## Li6 O6 Te1 (R-3), hole transport
HSE06 + SOC results
largest ratio of power factor to scattering time at room temperature: 28 ×10¹⁰ W/(m K² s)
largest ratio of power factor to scattering time at 600 K: 30 ×10¹⁰ W/(m K² s)
largest ratio of power factor to scattering time at 900 K: 29 ×10¹⁰ W/(m K² s)

## ordered Zr0.5Ti0.5O2 (P2/c), electrons in the conduction band
HSE06 + SOC results
largest ratio of power factor to scattering time at room temperature: 16 ×10¹⁰ W/(m K² s)
largest ratio of power factor to scattering time at 600 K: 33 ×10¹⁰ W/(m K² s)
largest ratio of power factor to scattering time at 900 K: 39 ×10¹⁰ W/(m K² s)

## La1 N5 Si3 (P2_12_12_1), hole transport
r²SCAN + SOC results
largest ratio of power factor to scattering time at room temperature: 9.7 ×10¹⁰ W/(m K² s)
largest ratio of power factor to scattering time at 600 K: 15 ×10¹⁰ W/(m K² s)
largest ratio of power factor to scattering time at 900 K: 15 ×10¹⁰ W/(m K² s)

## molybdenum nitride MoN2 (P6_3/mmc), electrons in the conduction band
HSE06 + SOC results
largest ratio of power factor to scattering time at room temperature: 31 ×10¹⁰ W/(m K² s)
largest ratio of power factor to scattering time at 600 K: 67 ×10¹⁰ W/(m K² s)
largest ratio of power factor to scattering time at 900 K: 110 ×10¹⁰ W/(m K² s)

## tantalum manganese iron germanide TaMnFeGe (F-43m), electrons in the conduction band
r²SCAN + SOC results
remark: The undoped crystal's own electrons and holes change the coefficient by 10 μV/K or more up to 10¹⁹ per cm³ at 600 K and up to 10²⁰ at 900 K, and the second set's often at heavier doping and lower temperature too. Those values, of which some even have their sign reversed, hang on the gap, and on giving electrons and holes the same relaxation time. HSE06 gives these bands a gap of 1.21 eV
largest ratio of power factor to scattering time at room temperature: 18 ×10¹⁰ W/(m K² s)
largest ratio of power factor to scattering time at 600 K: 52 ×10¹⁰ W/(m K² s)
largest ratio of power factor to scattering time at 900 K: 70 ×10¹⁰ W/(m K² s)

## silver niobium oxide AgNbO3 (Pm-3m), hole transport
HSE06 + SOC results
largest ratio of power factor to scattering time at room temperature: 18 ×10¹⁰ W/(m K² s)
largest ratio of power factor to scattering time at 600 K: 51 ×10¹⁰ W/(m K² s)
largest ratio of power factor to scattering time at 900 K: 74 ×10¹⁰ W/(m K² s)

## K2Sn2O3 (I213), electrons
HSE06 + SOC results
largest ratio of power factor to scattering time at room temperature: 12 ×10¹⁰ W/(m K² s)
largest ratio of power factor to scattering time at 600 K: 36 ×10¹⁰ W/(m K² s)
largest ratio of power factor to scattering time at 900 K: 59 ×10¹⁰ W/(m K² s)

## Ga4 Sb2 Se1 Sn1 (I-42m), electrons in the conduction band
r²SCAN + SOC results
remark: The undoped crystal's own electrons and holes change the coefficient by 10 μV/K or more up to 10¹⁸ per cm³ at 600 K and up to 10¹⁹ at 900 K, and the second set's often at heavier doping and lower temperature too. Those values hang on the gap, and on giving electrons and holes the same relaxation time. r2SCAN usually makes a gap too narrow. HSE06 gives these bands a gap of 0.59 eV
largest ratio of power factor to scattering time at room temperature: 4.2 ×10¹⁰ W/(m K² s)
largest ratio of power factor to scattering time at 600 K: 16 ×10¹⁰ W/(m K² s)
largest ratio of power factor to scattering time at 900 K: 34 ×10¹⁰ W/(m K² s)